| crystal | space group | method | remark | energy relative to the I4/mmm structure [meV/atom] |
|---|---|---|---|---|
| hexagonal HgF | P6₃mc | DFT (LDA) | doubtful: it includes the strain energy of another functional's geometry | 295.2 |